Computed values

## AlPt4Sc2Si (space group Amm2)
r²SCAN results
Si 3p electron count per atom (filled states): 2.9
barycentre of the filled part of the Si 3p band referenced to the Fermi energy: -4.62 eV

## Al6GaCu10 (space group P-31m)
r²SCAN results
Al 3p electron count per atom (filled states): 2.7
barycentre of the filled part of the Al 3p band referenced to the Fermi energy: -4.46 eV

## PtNiSc2Sb2 (space group Pm)
r²SCAN results
Sc 3d electron count per atom (filled states): 1.9
Sc 3d-band center vs. VBM (occupied states): -2.57 eV
Ni 3d electron count per atom (filled states): 8.9
Ni 3d-band center vs. VBM (occupied states): -2.29 eV
Pt 5d electron count per atom (filled states): 9.0
Pt 5d-band center vs. VBM (occupied states): -4.20 eV

## CaLaPt2Si2 (space group P-3m1)
r²SCAN results
Si 3p electron count per atom (filled states): 3.1
barycentre of the filled part of the Si 3p band referenced to the Fermi energy: -2.95 eV

## AlZn3V12 (space group Pmmm)
r²SCAN results
V 3d electron count per atom (filled states): 4.0
barycentre of the filled part of the V 3d band referenced to the Fermi energy: -1.48 eV
Zn 3d electron count per atom (filled states): 9.9
barycentre of the filled part of the Zn 3d band referenced to the Fermi energy: -7.29 eV
Al 3p electron count per atom (filled states): 2.7
barycentre of the filled part of the Al 3p band referenced to the Fermi energy: -2.75 eV

## CsVO2(SeO3) (space group P21)
r²SCAN results
O 2p electron count per atom (filled states): 4.8
O 2p-band center vs. VBM (occupied states): -2.00 eV

## Ti2MgO5 (space group P21)
r²SCAN results
Ti 3d electron count per atom (filled states): 1.9
Ti 3d-band center vs. VBM (occupied states): -2.95 eV
O 2p electron count per atom (filled states): 5.0
O 2p-band center vs. VBM (occupied states): -2.11 eV

## Mo4GaLi2Rb3O16 (space group I-42d)
r²SCAN results
Mo 4d electron count per atom (filled states): 3.4
Mo 4d-band center vs. VBM (occupied states): -3.24 eV
O 2p electron count per atom (filled states): 4.8
O 2p-band center vs. VBM (occupied states): -1.62 eV

## C14H20N2S2 (space group P21/c)
r²SCAN+rVV10 results
S 3p electron count per atom (filled states): 3.8
S 3p-band center vs. VBM (occupied states): -3.67 eV

## RhCuSe2 (space group P21/m)
r²SCAN results
Cu 3d electron count per atom (filled states): 9.7
Cu 3d-band center vs. VBM (occupied states): -2.22 eV
Rh 4d electron count per atom (filled states): 8.0
Rh 4d-band center vs. VBM (occupied states): -2.50 eV
Se 4p electron count per atom (filled states): 4.4
Se 4p-band center vs. VBM (occupied states): -3.61 eV

## C10H19Cl2N5O2 (space group P21)
r²SCAN+rVV10 results
C 2p electron count per atom (filled states): 2.7
C 2p-band center vs. VBM (occupied states): -5.06 eV
H 1s electron count per atom (filled states): 0.6
H 1s-band center vs. VBM (occupied states): -5.82 eV
O 2p electron count per atom (filled states): 4.7
O 2p-band center vs. VBM (occupied states): -2.76 eV

## CrCs2H4F10 (space group P21/c)
r²SCAN+U results
Cs 5p electron count per atom (filled states): 6.0
Cs 5p-band center vs. VBM (occupied states): -4.84 eV
Cr 3d electron count per atom (filled states): 3.7
Cr 3d-band center vs. VBM (occupied states): -3.16 eV
H 1s electron count per atom (filled states): 0.3
H 1s-band center vs. VBM (occupied states): -6.36 eV